At the DFT-HSE06 level, monoclinic V3Zn6Al2Ga (space group No. 12) shows a unit cell volume of 333.9 Å³, a number of atoms in the cell of 24 and a volume per atom of 13.91 Å³.
At the DFT-PBEsol level, rhombohedral LiRhSi2O6 (space group No. 146) shows a unit cell volume (hexagonal axes, Z = 3) of 253.1 Å³.
At the DFT-r2SCAN level, hexagonal SrPt3Al2 (space group No. 191) shows a unit cell volume (Z = 1) of 109.4 Å³.
According to r2SCAN+rVV10, Li2Br3(ClO4) (space group P2) has a unit cell volume of 203.7 Å³ and a number of formula units Z of 1.
At the r2SCANh level, orthorhombic antiperovskite Ca3AsN shows a unit cell volume (Z = 4) of 426.6 Å³ and a volume per atom of 21.33 Å³.
According to r2SCAN+rVV10, trigonal CdSb2O6 (space group No. 162) has a unit cell volume of 114.2 Å³ and a number of formula units Z of 1.
According to DFT-r2SCAN, Ti3Sn11O7 (space group P1) has a unit cell volume (Z = 3) of 1472 Å³.
At the DFT-r2SCAN level, monoclinic Sr2GaGe6 (space group No. 12) shows a unit cell volume (Z = 4) of 827.3 Å³ and a volume per atom of 22.98 Å³.